First-principles data

| formula | space group | system | method | remark | result |
|---|---|---|---|---|---|
| triclinic Gd2Mo4O15 | P-1 | - | r2SCAN meta-GGA | - | m_h* (10° from a) 8.2 m₀; hole eff. mass (31° from c) 29 m₀ |
| orthorhombic Y4O4Te3 | Amm2 | - | r2SCAN meta-GGA | - | average Bader charge of Y 2.13 e; average Bader charge of O -1.45 e; average Bader charge of Te -0.90 e |
| orthorhombic magnesium sulfate | Pmn21 | - | r2SCAN meta-GGA | - | m_e* 0.50 m₀ |
| tetragonal CrFe5Ir2N2 | I4/mmm | - | DFT (PBEsol) | doubtful: two programs disagree under PBEsol | density of states within about 0.4 eV of the Fermi energy 1.004 states/eV per atom |
| monoclinic CuGaBPO6 | Cc | - | the study of doping limits (r2SCAN, against HSE06's band edges) | - | E_pin(p-type) − E_VBM -0.98 eV; n-type doping limit below the conduction band minimum 2.17 eV |
| hexagonal MnAl5 | P-62m | - | r2SCAN meta-GGA | - | unscreened plasma energy of the conduction electrons 4.11 eV; energy of the lowest-lying plasmon 16.95 eV; negative of the ratio of the real to the imaginary part of the permittivity at 633 nm 0.37; total solar absorptance of an opaque surface 29 %; daylight transmittance of a 10 nm film 9 %; average interband contribution to Im(ε) in the 800–2500 nm range 70 |
| tetragonal Sc4GeTe3 | I4/mmm | - | r2SCAN meta-GGA | - | imaginary part of the interband dielectric function at 3 eV 9.0; imaginary part of the interband dielectric function at 5 eV 7.7 |
| monoclinic Zr3Zn4Al2 | C2/m | - | r2SCAN meta-GGA | - | G 86.0 GPa; Young modulus 207 GPa; lateral contraction ratio ν 0.20; theoretical density 6.28 g/cc; hydrostatic bulk modulus 116 GPa; Ranganathan–Ostoja-Starzewski anisotropy index 0.22 |
| monoclinic MgHgCd2Te4 | Cm | - | r2SCAN meta-GGA | - | average volume per atom 35 Å³ per atom |
| Sr2CuHfS5 | Cmc21 | - | r2SCAN meta-GGA | - | incompressibility 54 GPa |
| cubic Pd3Se4 | Fd-3m | - | r2SCAN meta-GGA | - | electron-phonon interaction constant λ_el-ph 0.40; share of the total EPC constant due to the three lowest-frequency phonon branches 27 %; T_c 0.19 K; superconducting Tc from anisotropic theory 0.20 K; Tc (McMillan) 0.25 K; Allen–Dynes T_c 0.25 K |
| tetragonal Sc5Ru4Ga | P4/mmm | - | r2SCAN meta-GGA | - | average interband contribution to Im(ε) in the 800–2500 nm range 17 |
| Be3Mn4Si3O12S | P-43n | - | HSEsol | - | stiffness matrix element C33 178 GPa; stiffness matrix element C44 56.0 GPa; stiffness matrix element C66 56.0 GPa |
| amorphous Si0.61Al0.39O1.18N0.42 | - | - | r2SCAN+rVV10 | a learned potential made the glass | ion-clamped dielectric constant 2.92; static dielectric constant (electronic + ionic) 6.82 |
| monoclinic C9H10N2O4S | P21 | - | r2SCAN+rVV10 | - | C 2p electron count per atom (filled states) 2.5; occupied C 2p band center relative to the valence band maximum -5.11 eV; H 1s electron count per atom (filled states) 0.6; occupied H 1s band center relative to the valence band maximum -6.50 eV; O 2p electron count per atom (filled states) 4.5; occupied O 2p band center relative to the valence band maximum -3.57 eV |
| monoclinic AgNCO | P21/m | - | rVV10 | - | lowest Γ-point phonon frequency excluding acoustic modes (imaginary reported as negative) 37.91 cm^-1 |
| orthorhombic C5H9ErN2O8 | C2221 | - | r2SCAN meta-GGA | - | refractive index n_a (E ∥ a) 1.580; refractive index for light polarized along the b axis 1.617; refractive index for light polarized along the c axis 1.545 |
| MnTaS4 | Pmn21 | - | r2SCAN+rVV10 | - | d ln μ/d ln V of the magnetic moment μ 0.41; hydrostatic bulk modulus 33.3 GPa |
| InAlSb2 | P3m1 | -2.25% biaxial strain in the (0001) plane | r2SCAN0 | - | calculated smallest direct gap 1.975 eV |
| Cr3Ge | Pm-3n | -3% biaxial strain in the (111) plane | DFT (PBEsol) | - | lowest Γ-point phonon frequency excluding acoustic modes (imaginary reported as negative) 167.9 cm^-1 |
| NaC4 | R-3m | - | r2SCAN+rVV10 | - | E_f 0.0 eV/atom |
| Hf3NiRhPdAl3 | P-6 | - | r2SCAN meta-GGA | - | unscreened plasma energy of the conduction electrons 3.21 eV; smallest principal value of unscreened ħω_p 1.24 eV; energy of the lowest-lying plasmon 16.97 eV; total solar absorptance of an opaque surface 43 %; daylight transmittance of a 10 nm film 18 %; width of the photon-energy range with hyperbolic dispersion 0.49 eV |
| hexagonal YAg2Ga | P63/mmc | - | r2SCAN meta-GGA | - | G 30.2 GPa; Young modulus 81.4 GPa; lateral contraction ratio ν 0.35; theoretical density 7.65 g/cc; hydrostatic bulk modulus 87.8 GPa; Ranganathan–Ostoja-Starzewski anisotropy index 0.18 |
| Hg2As3Br | C2/c | - | r2SCAN+rVV10 | - | mean Hg on-site force constant 87 N/m; mean As on-site force constant 167 N/m; mean Br on-site force constant 29 N/m |
| tetragonal Rh2PdSn2 | P4/mbm | - | r2SCAN meta-GGA | - | reflectivity at 450 nm 39 %; reflectivity at 550 nm 45 %; reflectivity at 633 nm 45 %; reflectivity at 650 nm 46 % |
| tetragonal NiZn2Si | I4/mmm | - | r2SCAN+rVV10 | - | average volume per atom 12 Å³ per atom |
| monoclinic PdCrTe4 | C2/m | - | r2SCAN+rVV10 | - | Cr–Te nearest-neighbor distance 2.70 angstrom; Pd–Te nearest-neighbor distance 2.70 angstrom |
| calcium (111)/CaCd2P2 (0001) | - | - | r2SCAN+rVV10 with HSE06 band edges | this method failed a lab check: a barrier's change between two metals on one substrate | E_c − E_F at the interface 1.15 eV; E_F − E_v at the interface 0.47 eV |
| triclinic IrMo3Te5 | P-1 | - | r2SCAN+rVV10 | - | theoretical density 7.55 g/cc; energy above the convex hull of competing phases 30 meV/atom; energy of cohesion 4.52 eV/atom; Fermi-level density of states 0.26 per eV per atom |
| tetragonal Ruddlesden-Popper Sr3Hf2O7 | - | (110) facet, half a layer of O termination above Sr3Hf2O3, from the bulk band edges | r2SCAN meta-GGA | - | surface electron affinity χ 1.7 eV |
| hexagonal Gd3Mg3Hg2Zn | P-62m | Mössbauer hyperfine parameters of 155Gd | r2SCAN meta-GGA | - | Gd isomer shift relative to the SmPd3 source 0.37 mm/s; electric field gradient asymmetry η at the gadolinium nucleus 0.51 |
| MgPtNbO6 | P42nm | - | r2SCAN meta-GGA | - | total DOS at the Fermi energy calculated with SOC 0.48 per eV per atom; atomisation energy per atom including spin-orbit effects 5.34 eV/atom |